DFT-r2SCAN predicts that rock-salt plutonium antimonide has a unit cell volume of 250.2 Å³ and a number of formula units Z of 4.
DFT-PBE gives CNb₂O₂Ta [Cm, #8] a unit-cell volume (Z = 2) of 136.7 Å³.
SCAN predicts that rock-salt PbTe [Fm-3m] has a cell volume (Z = 4) of 273.9 Å³ and a volume per atom of 34.24 Å³.
DFT-r2SCAN predicts that Zn14I2O21 [P-31m] has a cell volume V of 415.5 Å³, a number of formula units Z of 1 and a volume per atom of 11.23 Å³.
r2SCAN-L gives L10 iron platinum a unit cell volume of 28.02 Å³ and a number of atoms in the cell of 2.
DFT-PBEsol predicts that WMoPd4 [P4/mmm] has a unit cell volume of 88.17 Å³ and a number of atoms in the cell of 6.
rMS-RPBEl predicts that Sc6BCSn2 [Fm-3m] has a volume of the conventional unit cell of 788.6 Å³ and a number of atoms in the cell of 40.
DFT-HSE06 predicts that skutterudite CeRu₄Sb₁₂ has a volume of the unit cell of 796.3 Å³ and a number of formula units Z of 2.
DFT-r2SCAN gives Ca₃P₄Y₅ [R-3m, #166] a cell volume (hexagonal axes) of 1064 Å³ and a number of atoms in the cell of 36.
revPBE predicts that CdHgTe₂ [P3m1, #156] has a cell volume V of 151.0 Å³, a number of formula units Z of 1 and a volume per atom of 37.75 Å³.
DFT-r2SCAN gives Sc5Ti2B8C2H2 [R-3m] a cell volume (hexagonal axes, Z = 3) of 567.7 Å³.
DFT-PBE gives BeK₄P₂ [R-3m, #166] a unit cell volume (hexagonal axes, Z = 3) of 686.5 Å³.
r2SCAN+rVV10 predicts that BiKSSe [R3m, #160] has a conventional cell volume (hexagonal axes, 12 atoms) of 340.1 Å³ and a volume per atom of 28.34 Å³.
DFT (LDA) gives InSb₃Te₆ [Cm, #8] a unit cell volume of 616.7 Å³, a number of atoms in the cell of 20 and a volume per atom of 30.83 Å³.
DFT-r2SCAN gives InMgN [P222₁, #17] a volume of the conventional unit cell of 326.5 Å³, a number of formula units Z of 6 and a volume per atom of 18.14 Å³.
DFT-PBEsol gives Ag₂MgSiTe₄ [Ama2, #40] a volume of the unit cell (32 atoms) of 977.5 Å³ and a volume per atom of 30.55 Å³.